Computed values

According to DFT (PBEsol), Mn3Co3Si2 (space group P-4m2) (remark: another spin order may be lower) has a net magnetic moment per formula unit of 8.21 μB.

At the r²SCAN+rVV10 level, LiMgMnIn12Ga2As16 (space group Fmm2) (remark: the magnetic order is undecided) shows a net magnetic moment per formula unit of 4.06 μB.

At the r2SCAN meta-GGA level, Bi4Ba3O12 (space group #123) shows a net magnetic moment per formula unit of 0.00 μB.

At the HSEsol level, LiSn2Cl5 (space group P1) shows a net magnetic moment per formula unit of 0.00 μB.

According to DFT (PBE), Co2Pt3Ni3 (space group Pmmm) has a net magnetic moment per formula unit of 6.95 μB.

At the r2SCAN meta-GGA level, AlTiCu2 (space group #139) shows a net magnetic moment per formula unit of 0.00 μB.

According to DFT (PBEsol), Ba2FeTeO6 (space group Fm-3m) (remark: another spin order may be lower) has a net magnetic moment per formula unit of 4.18 μB.

According to r²SCAN+rVV10, Cd4SiSe6 (space group Cc) has a net magnetic moment per formula unit of 0.00 μB.